DFT results

r²SCAN with spin–orbit coupling predicts that tetragonal Ni₁₂CuZn₃ (#123) has a μ_orb of Cu (spins ∥ c) of 0.004 μ_B and a μ_orb of Cu (spins ∥ a) of 0.005 μ_B.
r²SCAN with spin–orbit coupling predicts that cubic Ti₂TaMo (#216) has a μ_orb of Ta (spins ∥ a) of 0.006 μ_B and a μ_orb of Mo (spins ∥ a) of -0.011 μ_B.
r²SCAN with spin–orbit coupling predicts that rhombohedral CoMnN₂ (#160) has a μ_orb of Co (spins ∥ c) of 0.057 μ_B, a μ_orb of Co (spins ∥ a) of 0.055 μ_B and a μ_orb of Mn (spins ∥ a) of -0.005 μ_B.
r²SCAN with spin–orbit coupling predicts that Z-phase CrNbN has a μ_orb of Nb (spins ∥ c) of -0.007 μ_B and a μ_orb of Nb (spins ∥ a) of -0.013 μ_B.
r²SCAN with spin–orbit coupling predicts that tetragonal La₂NiRh₄P₃ (#115) has a μ_orb of Ni (spins ∥ c) of 0.046 μ_B and a μ_orb of Ni (spins ∥ a) of 0.067 μ_B.
r²SCAN with spin–orbit coupling predicts that tetragonal Ti₂Ta₂Co (#139) has a μ_orb of Co (spins ∥ c) of 0.054 μ_B, a μ_orb of Ta (spins ∥ a) of 0.003 μ_B and a μ_orb of Co (spins ∥ a) of 0.055 μ_B.
r²SCAN with spin–orbit coupling gives V3Mo2Cr2 (C2/m) an orbital magnetic moment of molybdenum with spins along the b axis of -0.005 μ_B.
r²SCAN with spin–orbit coupling predicts that Fe3PtN (Pm-3m) has a μ_orb of Fe (spins ∥ a) of 0.061 μ_B, a μ_orb of Pt (spins ∥ a) of 0.129 μ_B and a μ_orb of N (spins ∥ a) of 0.003 μ_B.
r²SCAN with spin–orbit coupling gives Ti6CoNi (I4/mmm) a μ_orb of Co (spins ∥ c) of 0.040 μ_B, a μ_orb of Ni (spins ∥ c) of 0.004 μ_B, a μ_orb of Co (spins ∥ a) of 0.040 μ_B and a μ_orb of Ni (spins ∥ a) of 0.019 μ_B.
r²SCAN with spin–orbit coupling gives cubic TiFeIrGe (#216) a μ_orb of Ir (spins ∥ a) of 0.003 μ_B.
r²SCAN with spin–orbit coupling predicts that tetragonal VCo₄Al₅ (#123) has a μ_orb of V (spins ∥ c) of -0.015 μ_B and a μ_orb of V (spins ∥ a) of -0.018 μ_B.
r²SCAN with spin–orbit coupling gives tetragonal Ti₂TaFe₃ (#123) a μ_orb of Ti (spins ∥ c) of -0.009 μ_B.
r²SCAN with spin–orbit coupling gives tetragonal FeMoO₄Cl (#129) a μ_orb of Cl (spins ∥ c) of 0.001 μ_B.
r²SCAN with spin–orbit coupling gives orthorhombic ZrTaCr (#74) a μ_orb of Cr (spins ∥ a) of -0.102 μ_B and a μ_orb of Cr (spins ∥ c) of -0.061 μ_B.
r²SCAN with spin–orbit coupling gives monoclinic KCuInCl₆ (#5) a Cu orbital magnetic moment (spin quantization axis along [0.77 0 1]) of 0.026 μ_B and an orbital magnetic moment of copper with spins along the b axis of 0.026 μ_B.
r²SCAN with spin–orbit coupling predicts that CaBi2FeO6 (R3) has a Fe orbital magnetic moment (spin quantization axis along [1 0.42 0.70]) of 0.012 μ_B and a Fe orbital magnetic moment (spin quantization axis along [−0.16 1 0.04]) of 0.013 μ_B.
r²SCAN with spin–orbit coupling predicts that tetragonal Fe₃Co₄Zn (#123) has a μ_orb of Co (spins ∥ c) of 0.056 μ_B and a μ_orb of Co (spins ∥ a) of 0.060 μ_B.
r²SCAN with spin–orbit coupling gives hexagonal NbVSe₄ (#187) a μ_orb of Nb (spins ∥ c) of -0.003 μ_B.
r²SCAN with spin–orbit coupling gives TiMn2AlC2 (P63/mmc) a μ_orb of Ti (spins ∥ c) of -0.007 μ_B.
r²SCAN with spin–orbit coupling predicts that tetragonal Mg₂FePd₉ (#123) has a μ_orb of Fe (spins ∥ c) of 0.050 μ_B.
r²SCAN with spin–orbit coupling gives Mn2FeIr (I-4m2) a μ_orb of Fe (spins ∥ c) of 0.082 μ_B and a μ_orb of Fe (spins ∥ a) of 0.094 μ_B.
r²SCAN with spin–orbit coupling gives orthorhombic YTi (#57) an orbital magnetic moment of titanium with spins along the b axis of -0.012 μ_B.
r²SCAN with spin–orbit coupling gives tetragonal MgMnRh₄Al₂ (#123) an orbital magnetic moment of rhodium with spins along the b axis of -0.006 μ_B and a μ_orb of Rh (spins ∥ c) of -0.001 μ_B.
r²SCAN with spin–orbit coupling gives trigonal HfMo₃Fe₈ (#156) a μ_orb of Hf (spins ∥ c) of -0.010 μ_B.